DFT results

1. hexagonal Al2 Cu1 In1 O4 (#187): PET-MAD-S 1.6 (machine-learned potential) volume of the conventional unit cell 86.92 Å³, number of formula units Z 1, volume per atom 10.87 Å³
2. hexagonal K1 O2 Yb1 (#194): r2SCAN volume of the conventional unit cell 123.0 Å³, number of formula units Z 2, volume per atom 15.37 Å³
3. Zr2InN MAX phase: PBEsol volume of the conventional unit cell 136.4 Å³, number of atoms in the cell 8
4. tetragonal Ir1 Mn1 (#123): SevenNet-0 (machine-learned potential) (remark: not the ground state) volume of the conventional unit cell 25.97 Å³, number of atoms in the cell 2, volume per atom 12.98 Å³
5. tetragonal Ca3 Ni4 Si8 (#139): PBE volume of the conventional unit cell 485.7 Å³, number of formula units Z 2, volume per atom 16.19 Å³
6. hexagonal Re1 Si1 Ti1 (#189): r2SCAN volume of the conventional unit cell (Z = 3) 128.4 Å³
7. PbSiGe2 (P3m1): PBE volume of the conventional unit cell 110.6 Å³, number of formula units Z 1
8. monoclinic Ag2 Al1 Mg2 O12 V3 (#9): PBEsol volume of the conventional unit cell (Z = 4) 924.8 Å³
9. tetragonal Ge2 Sm1 Zn2 (#139): PBEsol volume of the conventional unit cell (Z = 2) 187.0 Å³
10. tetragonal Rh2 W1 (#139): AM05 volume of the conventional unit cell (Z = 2) 84.42 Å³
11. monoclinic N3 Ti2 Zn1 (#12): r2SCAN volume of the conventional unit cell (Z = 4) 232.1 Å³, volume per atom 9.670 Å³
12. monoclinic Ca1 Mg1 O6 W1 Y1 (#8): MACE-MPA-0 (machine-learned potential) volume of the conventional unit cell 260.8 Å³, number of formula units Z 2
13. rhombohedral ordered Hf0.5Zr3.5V3Fe3W2 (#160): MACE-MPA-0 (machine-learned potential) volume of the conventional unit cell (hexagonal axes, 72 atoms) 1178 Å³
14. hexagonal LiBC (lithium borocarbide) (#194): PBEsol volume of the conventional unit cell (6 atoms) 45.20 Å³
15. tetragonal Ag2 Hg1 Se4 (#88): rMS-RPBEl volume of the conventional unit cell 708.3 Å³, number of atoms in the cell 28, volume per atom 25.30 Å³
16. tetragonal In1 Rh1 Zn2 (#119): MACE-MPA-0 (machine-learned potential) volume of the conventional unit cell 126.6 Å³, number of formula units Z 2
17. rhombohedral Al5 B1 Hf3 (#155): HSE06 volume of the conventional unit cell (hexagonal axes, 27 atoms) 441.3 Å³
18. PdO2 (P42/mnm): r2SCAN volume of the conventional unit cell 64.14 Å³, number of formula units Z 2
19. monoclinic BiMnO3 (bismuth manganite) (#15): SCAN volume of the conventional unit cell 491.6 Å³, number of formula units Z 8, volume per atom 12.29 Å³
20. rhombohedral As12 Ga15 P4 Sc1 (#160): r²SCANh volume of the conventional unit cell (hexagonal axes) 2143 Å³, number of formula units Z 3
21. tetragonal I1 Sb5 Zn4 (#82): r²SCAN+rVV10 volume of the conventional unit cell (20 atoms) 599.8 Å³, volume per atom 29.99 Å³
22. orthorhombic Ge1 K1 Ni2 P1 (#62): r²SCAN+rVV10 volume of the conventional unit cell (Z = 4) 391.6 Å³
23. cubic Mo1 V1 W2 (#225): PBEsol volume of the conventional unit cell (Z = 4) 238.1 Å³
24. rhombohedral Ge2 N4 Zr1 (#160): r2SCAN volume of the conventional unit cell (hexagonal axes, 42 atoms) 477.9 Å³
25. monoclinic I4 In1 Na1 Rb2 (#10): LDA volume of the conventional unit cell 320.8 Å³, number of formula units Z 1
26. hawleyite (cadmium sulphide): r2SCAN volume of the conventional unit cell 202.7 Å³, number of atoms in the cell 8
27. orthorhombic Ga2 S2 Se2 Sr1 (#66): SevenNet-l3i5 (machine-learned potential) volume of the conventional unit cell (28 atoms) 734.8 Å³
28. hexagonal ordered Ge0.5Si0.5O2 (#173): LDA+U volume of the conventional unit cell 185.8 Å³, number of atoms in the cell 12
29. cubic Cu1 In8 Ir3 (#221): PBEsol volume of the conventional unit cell (12 atoms) 251.0 Å³, volume per atom 20.91 Å³
30. tetragonal As4 Ca1 Pa2 (#122): r2SCAN volume of the conventional unit cell (28 atoms) 644.6 Å³
31. monoclinic Au1 Ba2 I3 (#11): r²SCAN+rVV10 volume of the conventional unit cell (Z = 2) 462.7 Å³
32. cubic La3 O1 Ti1 (#221): r²SCAN+rVV10 volume of the conventional unit cell 129.0 Å³, number of atoms in the cell 5